First-principles data

HfNb3O6 (R-3)
functional: r2SCAN + spin-orbit coupling
remark: The undoped crystal's own electrons and holes change the coefficient by 10 μV/K or more up to 10¹⁸ per cm³ at 900 K, and the second set's often at heavier doping and lower temperature too. Those values hang on the gap, and on giving electrons and holes the same relaxation time. r2SCAN usually makes a gap too narrow. HSE06 gives these bands a gap of 2.00 eV
S (undoped, τ ∝ 1/DOS, 900 K): 503 μV K⁻¹

BaCaMgTe3 (Cmcm)
functional: HSE06 + spin-orbit coupling
S (undoped, τ ∝ 1/DOS, 900 K): -816 μV K⁻¹

BaCd2Ge2 (I4/mmm)
functional: r2SCAN + spin-orbit coupling
remark: The undoped crystal's own electrons and holes change the coefficient by 10 μV/K or more up to 10²¹ per cm³ at 300 K, up to 10²¹ at 600 K and up to 10²¹ at 900 K, and the second set's often at heavier doping and lower temperature too. Those values, of which some even have their sign reversed, hang on the overlap, and on giving electrons and holes the same relaxation time. r2SCAN can close a real gap
S (undoped, τ ∝ 1/DOS, 300 K): 14 μV K⁻¹
S (undoped, τ ∝ 1/DOS, 600 K): 24 μV K⁻¹
S (undoped, τ ∝ 1/DOS, 900 K): 26 μV K⁻¹

Ba2CaSnTe4 (P2/m)
functional: r2SCAN + spin-orbit coupling
S (undoped, τ ∝ 1/DOS, 900 K): -849 μV K⁻¹

lutetium tritelluride (Cmcm)
functional: r2SCAN + spin-orbit coupling
remark: The undoped crystal's own electrons and holes change the coefficient by 10 μV/K or more up to 10²⁰ per cm³ at 300 K, up to 10²¹ at 600 K and up to 10²¹ at 900 K, and the second set's often at heavier doping and lower temperature too. Those values, of which some even have their sign reversed, hang on the overlap, and on giving electrons and holes the same relaxation time. r2SCAN can close a real gap
S (undoped, τ ∝ 1/DOS, 300 K): -19 μV K⁻¹
S (undoped, τ ∝ 1/DOS, 600 K): -32 μV K⁻¹
S (undoped, τ ∝ 1/DOS, 900 K): -39 μV K⁻¹

Ge2As2Te5 (P-3m1)
functional: HSE06 + spin-orbit coupling
S (undoped, τ ∝ 1/DOS, 300 K): -73 μV K⁻¹
S (undoped, τ ∝ 1/DOS, 600 K): -118 μV K⁻¹
S (undoped, τ ∝ 1/DOS, 900 K): -104 μV K⁻¹

Ge3Se2S (C2/m)
functional: r2SCAN + spin-orbit coupling
remark: The undoped crystal's own electrons and holes change the coefficient by 10 μV/K or more up to 10¹⁸ per cm³ at 300 K, up to 10¹⁹ at 600 K and up to 10¹⁹ at 900 K, and the second set's often at heavier doping and lower temperature too. Those values hang on the overlap, and on giving electrons and holes the same relaxation time. r2SCAN can close a real gap. HSE06 gives these bands a gap of 0.15 eV
S (undoped, τ ∝ 1/DOS, 300 K): 82 μV K⁻¹
S (undoped, τ ∝ 1/DOS, 600 K): 71 μV K⁻¹
S (undoped, τ ∝ 1/DOS, 900 K): 62 μV K⁻¹

LiP5 (Pna21)
functional: r2SCAN + spin-orbit coupling
S (undoped, τ ∝ 1/DOS, 900 K): -448 μV K⁻¹